Q: What does DFT (r2SCAN) give for Ca2N2S [C2/c]?
A: The density of states within about 0.4 eV of the Fermi level is 0.504 states/eV per atom.

Q: What does DFT (PBEsol) give for a Si atom occupying an Al lattice site (Si_Al) (site 3 of 3) in La2Au3Al4Ge [C222] (on 1 of 12 sublattice sites)?
A: The density of states within about 0.4 eV of the Fermi level is 0.385 states/eV per atom.

Q: What does DFT (PBEsol) give for Mn2Pd5Cu [I4/mmm]?
A: The density of states within about 0.4 eV of the Fermi level is 0.761 states/eV per atom, the spin polarisation near the Fermi level is 20.51 % and the largest spin moment on one atom is 3.884 μB.

Task: estimate the DFT (PBEsol) result for a Zn atom occupying an Al lattice site (Zn_Al) (6-fold site) in Ti6Al7 [R-3m] (on 1 of 28 sublattice sites).
Answer: density of states within about 0.4 eV of the Fermi level 0.664 states/eV per atom

Task: estimate the MS-PBEl result for neutral Fe on the Pt site (Fe_Pt) in Fe2Pt [Fd-3m] (supercell of 24 atoms).
Answer: density of states within about 0.4 eV of the Fermi level 0.680 states/eV per atom, spin polarisation near the Fermi level -32.19 %, net spin moment of the cell 49.1 μB and largest spin moment on one atom 3.121 μB

Q: What does DFT (PBEsol) give for neutral Te on the Pd site (Te_Pd) (site 3 of 5) in CrPd14Te [P4/mmm] (supercell of 32 atoms)?
A: The density of states within about 0.4 eV of the Fermi level is 1.068 states/eV per atom, the spin polarisation near the Fermi level is 18.58 % and the largest spin moment on one atom is 2.970 μB.

Q: What does DFT (PBEsol) give for CrAl2 [Pnma] (FM spin arrangement)?
A: The density of states within about 0.4 eV of the Fermi level is 0.559 states/eV per atom, the spin polarisation near the Fermi level is -8.89 % and the largest spin moment on one atom is 1.535 μB.

Q: What does DFT (PBEsol) give for a neutral K self-interstitial (K_i) in KTiF2Cl2 [P4/mmm] (supercell of 24 atoms)?
A: The density of states within about 0.4 eV of the Fermi level is 0.389 states/eV per atom, the spin polarisation near the Fermi level is 97.92 %, the net spin moment of the cell is 5 μB and the largest spin moment on one atom is 0.904 μB.

Q: What does DFT (r2SCAN) give for Mg2OsGa3 [R-3m]?
A: The density of states within about 0.4 eV of the Fermi level is 0.367 states/eV per atom.

Q: What does vdW-DF-C09 give for InHBrI [P3m1]?
A: The density of states within about 0.4 eV of the Fermi level is 0.373 states/eV per atom.

Task: estimate the DFT (PBEsol) result for Mn substituting for Ni in FeNi2S4 [I41/amd] (1 in 8).
Answer: density of states within about 0.4 eV of the Fermi level 0.585 states/eV per atom, spin polarisation near the Fermi level -1.11 %, net spin moment of the cell 1.486 μB and largest spin moment on one atom 2.127 μB

Task: estimate the DFT (r2SCAN) result for TbPtAs [F-43m].
Answer: density of states within about 0.4 eV of the Fermi level 0.179 states/eV per atom, spin polarisation near the Fermi level -82.17 % and largest spin moment on one atom 5.877 μB

Q: What does DFT (LDA) give for Ni8InSn2 [Immm]?
A: The density of states within about 0.4 eV of the Fermi level is 0.952 states/eV per atom.

Task: estimate the HSE06+D3(BJ) result for neutral H at an interstitial site (H_i) in Ti2WMoS8 [Imm2] (supercell of 24 atoms) (remark: doubtful: the average over energy may be far from the value at the Fermi level itself, and can even change the other way).
Answer: density of states within about 0.4 eV of the Fermi level 0.173 states/eV per atom

Q: What does hybrid DFT (HSE06) give for V substituting for Ta in TaNi [P4/nmm] (1 in 16)?
A: The density of states within about 0.4 eV of the Fermi level is 0.404 states/eV per atom.

Task: estimate the DFT (PBEsol) result for a neutral Rh vacancy in Ba2RuRhGe2 [P-4m2] (24-atom cell).
Answer: density of states within about 0.4 eV of the Fermi level 0.669 states/eV per atom

Task: estimate the optPBE-vdW result for Nb2SSeTe2 [P3m1] (10% unlike-species pairs, P3m1 ordering).
Answer: density of states within about 0.4 eV of the Fermi level 0.719 states/eV per atom

Q: What does DFT (r2SCAN) give for Ba7Ca [Fm-3m]?
A: The density of states within about 0.4 eV of the Fermi level is 1.692 states/eV per atom.

Task: estimate the DFT (PBEsol) result for TiNiPt2Al2 [Amm2].
Answer: density of states within about 0.4 eV of the Fermi level 0.685 states/eV per atom

Task: estimate the r2SCAN+SOC result for a Pb atom occupying a Mg lattice site (Pb_Mg) (12-fold site) in Mg9LaGa3 [P-1] (on 1 of 18 sublattice sites).
Answer: density of states within about 0.4 eV of the Fermi level 0.386 states/eV per atom

Task: estimate the optPBE-vdW result for Ga substituting for In in YScInAl [P4mm] (1 in 8).
Answer: density of states within about 0.4 eV of the Fermi level 0.631 states/eV per atom

Task: estimate the DFT (PBEsol) result for Sr2MgZn [Cmmm].
Answer: density of states within about 0.4 eV of the Fermi level 0.775 states/eV per atom

Q: What does rev-vdW-DF2 give for Ta6C3N [R3]?
A: The density of states within about 0.4 eV of the Fermi level is 0.392 states/eV per atom.

Q: What does r2SCAN+rVV10 give for a neutral Mg-site vacancy (V_Mg) (next to 12 Mg) in Mg14GaSn [P-6m2] (supercell of 32 atoms)?
A: The density of states within about 0.4 eV of the Fermi level is 0.399 states/eV per atom.

Task: estimate the OFR2 result for Cs2Cd2SbBi [P4mm] (remark: doubtful: the k-mesh, or the interpolation on it, may be too coarse).
Answer: density of states within about 0.4 eV of the Fermi level 0.140 states/eV per atom

Q: What does rev-vdW-DF2 give for a Si atom occupying a Sn lattice site (Si_Sn) in ScPdCuSn [F-43m] (on 1 of 8 sublattice sites)?
A: The density of states within about 0.4 eV of the Fermi level is 0.368 states/eV per atom.

Q: What does DFT (r2SCAN) give for Zn2SbTi3O8 [R-3m] (ε_biax = +1% in the (10-10) plane)?
A: The density of states within about 0.4 eV of the Fermi level is 0.360 states/eV per atom, the energy relative to the unstrained cell is 1.934 meV/atom and the mean in-plane stress, positive in tension is 2.609 GPa.

Task: estimate the DFT (r2SCAN) result for Al2InP3 [P6322] (ε_biax = -3.6% in the (10-10) plane).
Answer: density of states within about 0.4 eV of the Fermi level 0.221 states/eV per atom, energy relative to the unstrained cell 26.86 meV/atom and mean in-plane stress, positive in tension -7.042 GPa

Task: estimate the DFT (PBEsol) result for neutral Ni on the Al site (Ni_Al) in LaNi2Al3 [P6/mmm] (supercell of 36 atoms).
Answer: density of states within about 0.4 eV of the Fermi level 0.679 states/eV per atom

Task: estimate the hybrid DFT (HSE06) result for CaLa3Ni2Si2 [P1] (constrained to the CaLa3Pt2Si2 lattice).
Answer: density of states within about 0.4 eV of the Fermi level 0.640 states/eV per atom

Q: What does hybrid DFT (HSE06) give for a neutral Sn-site vacancy (V_Sn) in Sr2SnGe2 [P4/mbm] (supercell of 30 atoms)?
A: The density of states within about 0.4 eV of the Fermi level is 0.413 states/eV per atom.

Q: What does MVS give for 4Hb-tantalum disulfide (ε_biax = -1% in the (0001) plane)?
A: The density of states within about 0.4 eV of the Fermi level is 0.487 states/eV per atom.